Simulation summary

optB88-vdW gives Hf3 Ir1 Zr2 (R-3m) a unit cell volume (hexagonal axes) of 382.3 Å³ and a number of atoms in the cell of 18.
HSEsol gives D022 TaPd3 (I4/mmm) a cell volume of 117.8 Å³, a number of formula units Z of 2 and a volume per atom of 14.73 Å³.
SevenNet-0 (machine-learned potential) gives Co4 Ir6 Mo1 Ru1 (P-1) a volume of the conventional unit cell of 160.5 Å³, a number of atoms in the cell of 12 and a volume per atom of 13.38 Å³.
r2SCAN predicts that Bi1 F6 Na1 (R-3) has a unit cell volume (hexagonal axes) of 375.6 Å³, a number of formula units Z of 3 and a volume per atom of 15.65 Å³.
PBEsol gives Al3 Nb1 Pt2 (P4/mmm) a unit cell volume (Z = 1) of 89.92 Å³.
r2SCAN gives Hf2Ge (I4/mcm) a unit cell volume of 230.4 Å³, a number of atoms in the cell of 12 and a volume per atom of 19.20 Å³.
PBE gives 2H-GaP a unit cell volume (Z = 2) of 85.19 Å³.
r2SCAN gives Al1 Ga5 N6 (P3m1) a volume of the unit cell of 134.5 Å³, a number of atoms in the cell of 12 and a volume per atom of 11.21 Å³.
PBE gives O3 Rb2 Sn1 (Cmc21) a unit cell volume of 481.4 Å³ and a number of atoms in the cell of 24.
r2SCAN predicts that Ag2Zn2AlGaSe6 (P1) has a cell volume V of 289.2 Å³, a number of formula units Z of 1 and a volume per atom of 24.10 Å³.
PBE gives Dy4 Ge7 Ni3 P1 (Pmm2) a unit cell volume (Z = 1) of 275.6 Å³.
r2SCAN predicts that Se2 Te1 Zr3 (R32) has a volume of the unit cell (hexagonal axes, 18 atoms) of 388.3 Å³.